Calculated properties

1. triclinic C6H9N5O4 (space group P-1, No. 2): r²SCAN+rVV10 linear pressure coefficient of Eg -13.8 meV/GPa, calculated dE_g/d ln V 0.22 eV, calculated logarithmic volume derivative of the minimum direct bandgap -0.07 eV, K 15.8 GPa
2. orthorhombic CrPS3 (space group Pnma, No. 62): r²SCAN+rVV10 linear pressure coefficient of Eg -20.0 meV/GPa, calculated dE_g/d ln V 0.45 eV, calculated logarithmic volume derivative of the minimum direct bandgap 0.34 eV, d ln M/d ln V 0.13, K 22.6 GPa
3. SrAg2SiS4 (space group I222): r2SCAN meta-GGA linear pressure coefficient of Eg -12.1 meV/GPa, calculated dE_g/d ln V 0.59 eV, calculated logarithmic volume derivative of the minimum direct bandgap 1.71 eV, K 48.7 GPa
4. monoclinic Ti6Ba2O13 (space group C2/m, No. 12): r²SCAN+U linear pressure coefficient of Eg -8.3 meV/GPa, calculated dE_g/d ln V 1.09 eV, d ln M/d ln V 1.58, K 132 GPa
5. half-Heusler ZrFeTe: r2SCAN meta-GGA linear pressure coefficient of Eg 9.7 meV/GPa, calculated dE_g/d ln V -1.43 eV, calculated logarithmic volume derivative of the minimum direct bandgap -2.90 eV, K 147 GPa
6. tetragonal AuKSe2 (space group P4/mbm, No. 127): r²SCAN+rVV10 linear pressure coefficient of Eg -62.5 meV/GPa, calculated dE_g/d ln V 1.62 eV, calculated logarithmic volume derivative of the minimum direct bandgap 0.83 eV, K 26.0 GPa
7. CuCdGaS3 (space group Cm): r2SCAN meta-GGA linear pressure coefficient of Eg 53.4 meV/GPa, calculated dE_g/d ln V -3.97 eV, calculated logarithmic volume derivative of the minimum direct bandgap -3.97 eV, K 74.3 GPa
8. orthorhombic WHfO4 (space group Cmmm, No. 65): r²SCAN+U linear pressure coefficient of Eg -10.0 meV/GPa, calculated dE_g/d ln V 2.41 eV, calculated logarithmic volume derivative of the minimum direct bandgap 1.91 eV, d ln M/d ln V 0.25, K 242 GPa